DFT results

MoO3 (Cmcm, no. 63), +1% [010] uniaxial strain, lateral dimensions fixed; r2SCAN+rVV10; nearest-neighbor distance averaged over all atoms: 1.793 angstrom; shortest Mo–X distance (X in the first shell): 1.669 angstrom; distance from Mo to its farthest first-shell neighbor: 1.669 angstrom
Rh6Pt (C2/m, no. 12), +1.6% [010] uniaxial strain, lateral dimensions fixed; r2SCAN; nearest-neighbor distance averaged over all atoms: 2.677 angstrom; shortest Rh–X distance (X in the first shell): 2.663 angstrom; distance from Rh to its farthest first-shell neighbor: 2.753 angstrom
HfNbRuZn (I4/mmm, no. 139), [001], [110] shear strain component = +1.12%; r2SCAN; nearest-neighbor distance averaged over all atoms: 2.755 angstrom; shortest Ru–X distance (X in the first shell): 2.735 angstrom; distance from Ru to its farthest first-shell neighbor: 2.769 angstrom
TiCoSi (P21/m), (010) surface, 5.5 Å film; PBEsol; nearest-neighbor distance averaged over all atoms: 2.318 angstrom; film thickness measured between the outermost atomic centers: 4.101 angstrom; smallest interatomic separation: 2.165 angstrom
Pb2MnNSb (P4/mmm, no. 123), at the lattice parameters of Pb2CaNSb; r2SCAN; nearest-neighbor distance averaged over all atoms: 2.673 angstrom; Mn-site bond length averaged over the 2 nearest neighbours: 2.387 angstrom
Cr4Mg (I4/m), on the lattice of Cr4Al; r2SCAN; nearest-neighbor distance averaged over all atoms: 2.446 angstrom; Mg-site bond length averaged over the 14 nearest neighbours: 2.678 angstrom
CoCu3Pt4 (P4/mmm), on the lattice of CoCu3Al4; r2SCAN; nearest-neighbor distance averaged over all atoms: 2.530 angstrom; Pt-site bond length averaged over the 14 nearest neighbours: 2.702 angstrom
NiAlAs (F-43m, no. 216), at the lattice parameters of NiAlP; r2SCAN; nearest-neighbor distance averaged over all atoms: 2.352 angstrom; As-site bond length averaged over the 4 nearest neighbours: 2.352 angstrom